Computed values

MgZn7Se8 [F-43m], Zn_Se, Wyckoff position 16e at (0.63, 0.63, 0.63) by DD-RSH-CAM -> luminescence band width at 300 K for capture of a hole by the defect with charge +1 0.48 eV
α-ZrNI [Pmmn] by GW (G0W0 from r²SCAN) -> computed min. direct gap 2.79 eV, quasiparticle weight at the valence band maximum 0.79, quasiparticle renormalization factor Z at the CBM 0.79, computed band gap in the presence of spin-orbit coupling 2.63 eV, computed direct gap Eg,dir with spin-orbit coupling included 2.63 eV
CuCr2O6 [P-1] by r²SCAN+U -> elastic constant C44 49.2 GPa, elastic constant C55 57.1 GPa, elastic constant C66 27.8 GPa, elastic constant C14 14.5 GPa, elastic constant C15 -30.0 GPa, elastic constant C16 1.1 GPa
Sr2Pd4ZnSi3 [P-4m2] by DFT-r2SCAN -> dimensionless electron–phonon coupling (EPC) strength λ 0.68, Σλ_ν/λ for the three lowest phonon branches (ν = 1–3) 40 %, superconducting transition temperature 2.5 K, Tc^aniso 2.7 K, critical temperature Tc estimated with McMillan's equation 3.0 K, Tc^AD 3.1 K
Li2RhBi [F-43m], (111) face by r²SCAN+rVV10 -> E_surf 0.85 J/m²
4H-SnS2 [P63mc], +2% uniaxial strain along [11-20] by r²SCAN+D3(BJ) -> median optical transition energy 5.793 eV, E(ε) − E(0) 3.298 meV/atom, stress along the uniaxial loading direction (positive for tension) 2.294 GPa
BNH5I [Cmc2_1] by rev-vdW-DF2 -> computed band-gap energy 4.19 eV
VMnPd4 [Pmmm] by DFT-r2SCAN -> modulus of elasticity in shear 63.5 GPa, Young's modulus 169 GPa, Poisson's ratio σ 0.33, ρ 10 g/cc, B 162 GPa, AU 1.2
CsSc6Te8 [P-3] by DFT-r2SCAN -> net spin moment 0.14 μB per atom
BaPd4In4 [I4/m] by DFT-r2SCAN -> worst-axis resistivity scaling figure of merit ρ0 × λ 25.9 ×10⁻¹⁶ Ω m²
C15H14F2N2O [P2_12_12] by r²SCAN+rVV10 -> mean atomic volume 9.3 Å³/atom
epsilon-FeSi-type NiSi, calculated at 600 K by DFT-r2SCAN -> frequency below which phonons contribute 50% of κL 86 cm⁻¹, frequency below which phonons contribute 90% of κL 170 cm⁻¹
Ca2Pt5Au5 [Pmmm] by DFT-r2SCAN -> unscreened Drude plasma energy 4.36 eV, smallest principal Drude plasma energy ħω_p 3.66 eV, plasmonic FOM (−Re ε/Im ε) at 633 nm 0.30, opaque-surface solar absorptance α_sol 40 %, VLT (10 nm film) 25 %, energy width ΔE of the hyperbolic window 0.00 eV
Au2Am(SO4)4 [C2/m] by DFT-r2SCAN -> effective density of states for holes at T = 300 K 2.7e+20 cm^-3, VB1–VB2 splitting in the spin channel of the VBM 0.32 eV, energy offset to the valence-band maximum of the other spin channel 1.52 eV
Pt2Pd3 [I4/mmm] by DFT-r2SCAN -> mean atomic volume 15.0 Å³/atom
KZnB3O6 [P-1] by DFT-r2SCAN -> electric field gradient Vzz at K 2.40 ×10²¹ V/m², ηQ(K) 0.99, size of the K NMR quadrupolar coupling CQ 3.50 MHz, maximum potassium nuclear quadrupole resonance (NQR) frequency 2.01 MHz, electric field gradient Vzz at Zn 6.93 ×10²¹ V/m², ηQ(Zn) 0.38
ZrSnO4 [Cmmm], Ni on Sn's site by r²SCAN, against HSE06's band edges -> donor ionisation energy (EC − ED) 3.52 eV, energy of the defect's acceptor level (E_VBM = 0) 1.60 eV, ionisation energy of the defect's deepest level with respect to the closer band edge 1.89 eV
Mg4IrCu [I422], 193Ir Mössbauer spectrum by DFT-r2SCAN -> Ir isomer shift δ (vs. Ir metal) 0.51 mm/s
Nb12GaSn3 [Pmmm] by DFT-r2SCAN -> mean atomic volume 18.3 Å³/atom
tetragonal AgGaS2 by revTPSS -> formation enthalpy -0.43 eV/atom; vs lab value: formation enthalpy -302.8 kJ/mol (298 K, EMF)
LiAuAl2 [Fm-3m] by DFT-r2SCAN -> ρ 7.19 g/cc, formation energy with respect to competing phases 95 meV/atom, atomization energy per atom 3.43 eV/atom, DOS(EF) 0.17 per eV per atom
NiRh4ZnIn2 [P4/mmm] by DFT-r2SCAN -> net spin moment 0.28 μB per atom
CsRbCN2 [Cm] by DFT-r2SCAN -> electron effective mass me* at 5° to [101] 0.51 m0, electron effective mass me* at 4° to [10−1] 0.61 m0, effective mass of electrons along the crystallographic b axis 0.69 m0
Ba2AuSb [Fm-3m] by r²SCAN+rVV10 -> modulus of elasticity in shear 19.5 GPa, Young's modulus 49.7 GPa, Poisson's ratio σ 0.28, ρ 7.15 g/cc, B 36.8 GPa, AU 0.21